Computed values

## Li₂SeO₄·H₂O in P2₁, No. 4
DFT-r2SCAN results
avg. Bader charge (Li): 0.91 e
avg. Bader charge (H): 0.63 e
avg. Bader charge (Se): 3.01 e
avg. Bader charge (O): -1.21 e

## RbK₂Cu₂F₇ in I4/mmm, No. 139
r²SCAN+U results
avg. Bader charge (Rb): 0.90 e
avg. Bader charge (K): 0.89 e
avg. Bader charge (Cu): 1.44 e
avg. Bader charge (F): -0.80 e

## Na₂LiCoF₆ in I4/m, No. 87
r²SCAN+U results
avg. Bader charge (Na): 0.92 e
avg. Bader charge (Li): 0.92 e
avg. Bader charge (Co): 1.76 e
avg. Bader charge (F): -0.75 e

## Ba₂Sr₄Ag in P2/m, No. 10
DFT-r2SCAN results
avg. Bader charge (Ba): -0.17 e
avg. Bader charge (Sr): 0.62 e
avg. Bader charge (Ag): -2.15 e

## K₈I₃BrCl₄ in R3̄m, No. 166
r²SCAN+rVV10 results
avg. Bader charge (K): 0.84 e
avg. Bader charge (I): -0.81 e
avg. Bader charge (Br): -0.85 e
avg. Bader charge (Cl): -0.86 e

## cubic potassium cesium antimonide
r²SCAN+rVV10 results
avg. Bader charge (Cs): 0.62 e
avg. Bader charge (K): 0.71 e
avg. Bader charge (Sb): -2.05 e

## Y₃Rh₂B₂N₃ in I4/mmm, No. 139
DFT-r2SCAN results
avg. Bader charge (Y): 1.96 e
avg. Bader charge (Rh): -0.54 e
avg. Bader charge (B): 0.72 e
avg. Bader charge (N): -2.08 e

## Ag₄MgF₇ in C2/m, No. 12
DFT-r2SCAN results
avg. Bader charge (Ag): 0.89 e
avg. Bader charge (Mg): 1.79 e
avg. Bader charge (F): -0.77 e

## La₂FeAgN in P4/mmm, No. 123
DFT-r2SCAN results
avg. Bader charge (La): 1.41 e
avg. Bader charge (Fe): 0.10 e
avg. Bader charge (Ag): -1.25 e
avg. Bader charge (N): -1.66 e

## CoInNbS₃ in P2₁/m, No. 11
DFT-r2SCAN results
avg. Bader charge (Co): 0.48 e
avg. Bader charge (In): 0.72 e
avg. Bader charge (Nb): 1.77 e
avg. Bader charge (S): -0.99 e

## CoPt₃Bi₈ in P2/m, No. 10
r²SCAN+rVV10 results
avg. Bader charge (Co): -0.20 e
avg. Bader charge (Pt): -0.86 e
avg. Bader charge (Bi): 0.35 e

## KCu₂SnF₈ in P1̄, No. 2
r²SCAN+U results
avg. Bader charge (K): 0.91 e
avg. Bader charge (Cu): 1.13 e
avg. Bader charge (Sn): 2.83 e
avg. Bader charge (F): -0.75 e